According to DFT-r2SCAN, Ga2LaSr (P2_1/m) has a C44 of 34.0 GPa, a C55 of 18.9 GPa, a C66 of 25.1 GPa, a C15 of -5.4 GPa, a C25 of -0.9 GPa and a C35 of 1.8 GPa. At the r²SCAN+rVV10 level, Ti2AsSe2 (R-3m) shows a C11 of 146 GPa, a C12 of 38.1 GPa, a C13 of 20.4 GPa, a C33 of 59.1 GPa, a C44 of 17.7 GPa and a C14 of -6.2 GPa.